Calculated properties

Sc12Ni5Al [Immm, orthorhombic] by r²SCAN → magnetic moment 0.00 μB/atom
SrGdSiN3 [Cmce, orthorhombic] by r²SCAN → magnetic moment 0.00 μB/atom
GaMoO3 [P2_1/m, monoclinic] by r2SCAN+U+rVV10 → magnetic moment 0.00 μB/atom
Cr(N2H5)2(SO4)2 [P-1, triclinic] by r2SCAN+rVV10 → magnetic moment 0.00 μB/atom
VMoSe4 [P-6m2, hexagonal] by r2SCAN+rVV10 → magnetic moment 0.17 μB/atom
EuTiSiO5 [C2/c, monoclinic] by r²SCAN → magnetic moment 0.88 μB/atom
TiCrN2 [P4/mmm, tetragonal] by PBEsol → magnetic moment 0.60 μB/atom
FeIrO4 [I4_1md, tetragonal] by r2SCAN+U → magnetic moment 0.00 μB/atom
V2FeNiGe2 [P-4m2, tetragonal] by r²SCAN → magnetic moment 0.00 μB/atom
AgCd8Zn23Te32 [P-42m] by r2SCAN+rVV10 → magnetic moment 0.00 μB/atom
Ag14CuIn6Ga7O28 [P-3] by r2SCANh → magnetic moment 0.00 μB/atom
Fe2P2O7 [P2_1/c, monoclinic] by HSE06 → magnetic moment 0.00 μB/atom